Calculated properties

1. orthorhombic Cs2TiAs2O8 (space group Pnma, no. 62): DFT (r2SCAN) net moment per formula unit 0.00 μB
2. cubic TiIrCo4 (space group F-43m, no. 216): WC net moment per formula unit 5.93 μB
3. orthorhombic GdSn2 (space group Cmcm, no. 63): DFT (r2SCAN) (remark: other calculations of this phase find no net moment) net moment per formula unit 7.15 μB
4. tetragonal EuFe2As2 (space group I4/mmm, no. 139): DFT-PBE net moment per formula unit 6.86 μB
5. tetragonal HfTiMoCo (space group P4mm, no. 99): DFT-PBEsol net moment per formula unit 0.14 μB
6. cubic Mn3Ge (space group Pm-3m, no. 221): DFT-PBE (remark: other calculations of this phase find no net moment) net moment per formula unit 5.08 μB
7. tetragonal Ba4Hf3O10 (space group I4/mmm, no. 139): r2SCAN+rVV10 net moment per formula unit 0.00 μB
8. orthorhombic NbVFe (space group Imma, no. 74): DFT (r2SCAN) net moment per formula unit 1.52 μB